First-principles data

* GaTe3Y [Ama2], p-type transport: r2SCAN + spin-orbit coupling (remark: The undoped crystal's own electrons and holes change the coefficient by 10 μV/K or more up to 10¹⁸ per cm³ at 600 K and up to 10¹⁹ at 900 K, and the second set's often at heavier doping and lower temperature too. Those values hang on the gap, and on giving electrons and holes the same relaxation time. r2SCAN usually makes a gap too narrow. HSE06 gives these bands a gap of 0.84 eV) Seebeck coefficient S at T = 900 K and doping concentration 1e+18 cm⁻³ 19 μV/K, Seebeck coefficient S at T = 900 K and doping concentration 1e+19 cm⁻³ 314 μV/K, Seebeck coefficient S at T = 900 K and doping concentration 1e+20 cm⁻³ 174 μV/K, Seebeck coefficient S at T = 900 K and doping concentration 1e+21 cm⁻³ 72 μV/K
* NaSe2Sm [R-3m], p-type transport: HSE Seebeck coefficient S at T = 900 K and doping concentration 1e+18 cm⁻³ 746 μV/K, Seebeck coefficient S at T = 900 K and doping concentration 1e+19 cm⁻³ 548 μV/K, Seebeck coefficient S at T = 900 K and doping concentration 1e+20 cm⁻³ 351 μV/K, Seebeck coefficient S at T = 900 K and doping concentration 1e+21 cm⁻³ 162 μV/K
* Ag5F2O4P [Amm2], mobile electrons: r2SCAN + spin-orbit coupling (remark: The undoped crystal's own electrons and holes change the coefficient by 10 μV/K or more up to 10¹⁹ per cm³ at 600 K and up to 10¹⁹ at 900 K, and the second set's often at heavier doping and lower temperature too. Those values hang on the gap, and on giving electrons and holes the same relaxation time. r2SCAN usually makes a gap too narrow. HSE06 gives these bands a gap of 1.47 eV) Seebeck coefficient S at T = 900 K and doping concentration 1e+18 cm⁻³ -140 μV/K, Seebeck coefficient S at T = 900 K and doping concentration 1e+19 cm⁻³ -170 μV/K, Seebeck coefficient S at T = 900 K and doping concentration 1e+20 cm⁻³ -154 μV/K
* Ba2SSe [R-3m], p-type transport: r2SCAN + spin-orbit coupling Seebeck coefficient S at T = 900 K and doping concentration 1e+18 cm⁻³ 772 μV/K, Seebeck coefficient S at T = 900 K and doping concentration 1e+19 cm⁻³ 573 μV/K, Seebeck coefficient S at T = 900 K and doping concentration 1e+20 cm⁻³ 378 μV/K, Seebeck coefficient S at T = 900 K and doping concentration 1e+21 cm⁻³ 196 μV/K
* bismuth telluride [P-3m1], p-type transport: HSE06 + spin-orbit coupling Seebeck coefficient S at T = 900 K and doping concentration 1e+18 cm⁻³ -36 μV/K, Seebeck coefficient S at T = 900 K and doping concentration 1e+20 cm⁻³ 146 μV/K, Seebeck coefficient S at T = 900 K and doping concentration 1e+21 cm⁻³ 121 μV/K
* Ba2SrUO6 [P21/c], holes: r2SCAN + spin-orbit coupling Seebeck coefficient S at T = 900 K and doping concentration 1e+18 cm⁻³ 836 μV/K, Seebeck coefficient S at T = 900 K and doping concentration 1e+19 cm⁻³ 638 μV/K, Seebeck coefficient S at T = 900 K and doping concentration 1e+20 cm⁻³ 439 μV/K, Seebeck coefficient S at T = 900 K and doping concentration 1e+21 cm⁻³ 241 μV/K
* NaPPdS4 [I4/mcm], mobile electrons: r2SCAN + spin-orbit coupling Seebeck coefficient S at T = 900 K and doping concentration 1e+18 cm⁻³ -692 μV/K, Seebeck coefficient S at T = 900 K and doping concentration 1e+19 cm⁻³ -496 μV/K, Seebeck coefficient S at T = 900 K and doping concentration 1e+20 cm⁻³ -300 μV/K, Seebeck coefficient S at T = 900 K and doping concentration 1e+21 cm⁻³ -119 μV/K
* Ba2BiInSe5 [Cmc2_1], mobile electrons: HSE06 + spin-orbit coupling Seebeck coefficient S at T = 900 K and doping concentration 1e+18 cm⁻³ -633 μV/K, Seebeck coefficient S at T = 900 K and doping concentration 1e+19 cm⁻³ -435 μV/K, Seebeck coefficient S at T = 900 K and doping concentration 1e+20 cm⁻³ -238 μV/K, Seebeck coefficient S at T = 900 K and doping concentration 1e+21 cm⁻³ -61 μV/K